Task: estimate the hybrid DFT (HSE06) result for rhombohedral TlInF<sub>6</sub> (space group No. 148).
Answer: theoretical direct band gap 4.60 eV